compound, symmetry, functional, calculated band gap [eV]
orthorhombic HfMoAl, "Amm2, orthorhombic", r²SCAN, 0.0